Computed values

| Formula | Space group | System | Theory | Remark | Result |
|---|---|---|---|---|---|
| orthorhombic tungsten rhenium silicide (WReSi) | Pnma | - | r²SCAN | - | volume 14 Å³ per atom |
| rhombohedral sodium silver promethium bromide (Na2AgPmBr6) | R3 | - | r²SCAN+rVV10 | - | nearest neighbours (Ag–Br) 2.80 Å; nearest neighbours (Pm–Br) 2.85 Å; nearest neighbours (Na–Br) 2.87 Å |
| orthorhombic Cr-Ni-Rh-Ir compound CrNiRhIr | Pmm2 | - | r²SCAN | - | shear modulus 134 GPa; Young's modulus 336 GPa; Poisson ratio 0.26; density 13.1 g/cm³; hydrostatic bulk modulus 229 GPa; universal anisotropy index 0.50 |
| CuSeO3 | C2/m | - | HSE06 | - | computed least direct gap 3.14 eV |
| trigonal rubidium cadmium thallium chloride (RbCdTlCl6) | P312 | - | HSE06 | - | lowest optical phonon at the zone centre (negative if imaginary) 45.53 cm⁻¹ |
| tetragonal Mn-Ru-Pb compound MnRu4Pb3 | I4/mmm | +1.6% biaxial strain in the (001) plane, other dimensions held | HISS | - | net moment 0.0 μB per atom |
| orthorhombic magnesium vanadium nitride (Mg2VN3) | Cmc21 | at 300 K | r²SCAN | - | lattice thermal conductivity (a) 30 W/(m K); lattice thermal conductivity (b) 36 W/(m K); lattice thermal conductivity (c) 38 W/(m K) |
| La4Te3S | R-3m | - | r²SCAN | - | lattice constant a 4.443 Å; lattice constant c 44.81 Å |
| SnSb2Te4 | R-3m | electrons | HSE06 + SOC | - | highest power factor over relaxation time (with a coefficient of at least 100 microvolt per K, 300 K) 3.0 ×10¹⁰ W/(m K² s) |
| orthorhombic vanadium cobalt boride (VCoB) | Cmcm | - | r²SCAN | - | site moments (V) 0.08 μB; site moments (Co) 1.74 μB |
| monoclinic Mg3(AsO4)2 | P21/c | - | r²SCAN | - | mean phonon frequency (Mg) 329 cm-1; mean phonon frequency (As) 339 cm-1; mean phonon frequency (O) 480 cm-1 |
| orthorhombic Co-Ni-Zn compound CoNiZn4 | Cmmm | - | r²SCAN | - | electrons per atom (filled shells, Co 3d) 8.2; band centre from the Fermi level (filled shells, Co 3d) -1.56 eV; electrons per atom (filled shells, Ni 3d) 9.1; band centre from the Fermi level (filled shells, Ni 3d) -1.96 eV; electrons per atom (filled shells, Zn 3d) 10; band centre from the Fermi level (filled shells, Zn 3d) -7.14 eV |
| orthorhombic rubidium manganese uranium sulfide (RbMnUS3) | Cmcm | - | HSE06 | - | computed gap of one spin 3.51 eV |
| LaPt2Ag2 | Fmmm | - | r²SCAN | - | density of states within about 0.4 eV of the Fermi level 0.359 states/eV per atom; highest zone-centre vibration of the computed cell 186.6 cm⁻¹ |
| orthorhombic Ni-Rh-Pd compound Ni2RhPd | Pmmm | - | r²SCAN | - | electrons per atom (filled shells, Ni 3d) 8.7; band centre from the Fermi level (filled shells, Ni 3d) -2.15 eV; electrons per atom (filled shells, Rh 4d) 8.3; band centre from the Fermi level (filled shells, Rh 4d) -2.95 eV; electrons per atom (filled shells, Pd 4d) 9.3; band centre from the Fermi level (filled shells, Pd 4d) -3.28 eV |
| tetragonal Mg-Zr-Ga compound MgZrGa | I4/mmm | - | r²SCAN | - | states at the Fermi level per eV per atom of its element (Zr 4d) 0.72; states at the Fermi level per eV per atom of its element (Ga 4s) 0.009; states at the Fermi level per eV per atom of its element (Ga 4p) 0.24 |
| MnPd5Au2 | Pbam | - | r²SCAN | - | resistivity times mean free path along worst axis 17.2 ×10⁻¹⁶ Ω m² |
| Zr2Ru5InSi2 | P4/mbm | - | r²SCAN | - | mean interband ε2 from 800 to 2500 nm 15 |
| Ba2CaRuO6 | Fm-3m | - | r²SCAN | - | mean field temperature 151 K; Curie Weiss temperature 151 K; magnon bandwidth 71 meV |
| orthorhombic Rh-Pd-Sn compound RhPd3Sn2 | Pmc21 | - | r²SCAN | - | interband ε2 (3 eV) 11; interband ε2 (5 eV) 7.2 |
| amorphous Sn44In21Ga18Al17 oxide | - | - | r²SCAN+rVV10 | a learned potential made the glass | harmonic heat capacity (100 K) 0.167 J/(g K); harmonic heat capacity (150 K) 0.254 J/(g K); harmonic heat capacity (200 K) 0.323 J/(g K); harmonic heat capacity (250 K) 0.376 J/(g K); harmonic heat capacity (300 K) 0.415 J/(g K); harmonic heat capacity (400 K) 0.466 J/(g K) |
| Sn(110)/Ti2GaC(0001) junction | - | - | r²SCAN+rVV10 | - | work of separation 3.22 J/m²; shortest distance across 2.76 Å; contact potential -0.300 eV |
| triclinic C17H19MnO2 | P-1 | - | r²SCAN+rVV10 | - | electrons per atom (filled shells, Mn 3d) 5.8; band centre from the valence band top (filled shells, Mn 3d) -1.46 eV; electrons per atom (filled shells, H 1s) 0.7; band centre from the valence band top (filled shells, H 1s) -5.70 eV; electrons per atom (filled shells, C 2p) 2.8; band centre from the valence band top (filled shells, C 2p) -5.00 eV |
| rhombohedral ytterbium cobalt gallium oxide (YbCoGaO4) | R3m | - | r²SCAN+U shifted to the HSE06 gap | - | refractive index at long wavelengths 1.92; electronic permittivity 3.70; refractive index at 589 nm 1.98; birefringence at long wavelengths 0.024; birefringence at 589 nm 0.049; Abbe number 18 |
| tetragonal La-Ir-Ag-Sn compound La2Ir3AgSn4 | P-4m2 | - | r²SCAN | - | unscreened plasma energy of free electrons 3.74 eV; least unscreened plasma energy over polarisations 1.88 eV; lowest plasmon 13.95 eV; plasmonic quality −ε1/ε2 at 633 nm 0.10; sunlight absorbed by an opaque piece 43 %; daylight through a 10 nm film 37 % |
| monoclinic barium gallium telluride (Ba2GaTe4) | P21/m | - | r²SCAN+rVV10 | - | bulk modulus 30 GPa |
| tetragonal Pt-Ag compound Pt3Ag | P4/mmm | - | PBEsol | - | resistivity from phonons at 300 K (in the basal plane) 12.29 μΩ cm; resistivity from phonons at 300 K (along c) 21.05 μΩ cm; electron-phonon coupling constant λ 0.484; electrons' mean free path at 300 K 5.977 nm |
| HfSiTe | P4/nmm | - | r²SCAN+rVV10 | - | resistivity times mean free path along worst axis 153 ×10⁻¹⁶ Ω m² |
| Y2Mo3O12 | P-421m | Nb on Mo's site, site 4e at 0.21 0.71 0.64 | r²SCAN with HSE06 band edges | - | zero phonon line (electron capture at charge 0) 3.40 eV; relaxation energy (electron capture at charge 0) 1.00 eV; mean phonon energy (electron capture at charge 0) 65 meV; lower bound on the Huang Rhys factor (electron capture at charge 0) 15.4; classical barrier to nonradiative capture (electron capture at charge 0) 1.45 eV; emission peak if radiative (electron capture at charge 0) 2.40 eV |
| cubic silver manganese sulfide (AgMn4S8) | F-43m | - | r²SCAN | - | nearest neighbours (Mn–S) 2.37 Å; nearest neighbours (Ag–S) 2.41 Å |
| Sc2Ni2Sn | P4/mbm | - | r²SCAN | - | field gradient Vzz (Sc) 3.24 ×10²¹ V/m²; field gradient's asymmetry (Sc) 0.24; quadrupole coupling size (Sc) 17.2 MHz; highest NQR line (Sc) 3.67 MHz; field gradient Vzz (Ni) 7.26 ×10²¹ V/m²; field gradient's asymmetry (Ni) 0.51 |
| Pr3Sb5O12 | I-43m | - | r²SCAN | - | mean longitudinal polar phonon 48 meV |